Calculated properties

ScRh$_{3}$B (space group Pm$\bar{3}$m), (310)-oriented surface
functional: DFT-r2SCAN
E$_{surf}$: 2.34 J/m^2

Ta2VB4 (space group Immm), (114) surface
functional: DFT-r2SCAN
E$_{surf}$: 3.12 J/m^2

VMoAs$_{4}$ (space group Cm), (010)-oriented surface, slab thickness = 4.9 Å
functional: HSE12s
remark: doubtful: it includes the strain energy of another functional's geometry
E$_{surf}$: 1.61 J/m^2

Ti$_{3}$Co$_{2}$ (space group P4/mmm), (110)-oriented surface, slab thickness = 8.3 Å
functional: r2SCAN+rVV10
remark: doubtful: it includes the strain energy of another functional's geometry
E$_{surf}$: 2.39 J/m^2